Computed values

| Crystal | Space group | System | Functional | Work function Φ [eV] |
|---|---|---|---|---|
| Au2BiSn(001) slab | Pmmn, no. 59 | 7.8 Å film | DFT (r2SCAN) | 4.36 |
| PdTl | P63/mmc | (21-30) surface | DFT (r2SCAN) | 4.03 |
| Pt2Cu | Pnma | (001) surface, 16.2 Å film | hybrid DFT (HSE06) | 5.07 |
| ordered Ta2W2.5Mo0.5(110) slab | P4/mmm, no. 123 | 4.5 Å film | hybrid DFT (HSE06) | 4.72 |
| MgPt2Y(110) slab | P4/mmm, no. 123 | 9.8 Å film | DFT (PBEsol) | 3.75 |
| Cu4HoIn(100) slab | F-43m, no. 216 | top layer 2 Cu, then In | DFT (r2SCAN) | 4.17 |
| NbO8Ti3(10-2) slab | P2/m, no. 10 | top layer O, then O and Ti3NbO4 | r2SCAN+U | 4.73 |
| Ba2SnSb3 | Pnma | (100) surface | r2SCAN+rVV10 | 3.69 |